Computed values

| compound | space group | theory | result |
|---|---|---|---|
| Al3InP4 | I-42m | PET-OMat-S (machine-learned potential) | cell volume V 353.5 Å³; number of formula units Z 2 |
| Sr2Pd3Zn5 | Ibam | r2SCAN meta-GGA | unit-cell volume (40 atoms) 794.8 Å³ |
| ZnLa2Ca | P4mm | DFT (PBEsol) | cell volume 120.0 Å³; number of atoms in the cell 4 |
| In2PSb | P3m1 | r2SCAN meta-GGA | unit cell volume 121.2 Å³; number of atoms in the cell 4 |
| SnLi6Si2F18 | P3 | r2SCAN meta-GGA | cell volume V 275.6 Å³; number of atoms in the cell 27; volume per atom 10.21 Å³ |
| ZnSn2Pb2Te5 | P3m1 | SevenNet-l3i5 (machine-learned potential) | unit-cell volume (Z = 1) 338.4 Å³ |
| MnCo2Fe | P4mm | SevenNet-0 (machine-learned potential) | volume of the unit cell 41.65 Å³; number of atoms in the cell 4 |
| SnIn2C | P63/mmc | r2SCAN meta-GGA | cell volume (Z = 2) 158.9 Å³; volume per atom 19.87 Å³ |